At the r2SCAN+rVV10 level, monoclinic Sn₆TeSe₅ (C2/m) shows a unit cell volume (Z = 2) of 661.4 Å³.
At the MS2 level, orthorhombic Cd₃HgSe₂S₂ (Amm2) shows a unit-cell volume of 435.0 Å³, a number of atoms in the cell of 16 and a volume per atom of 27.18 Å³.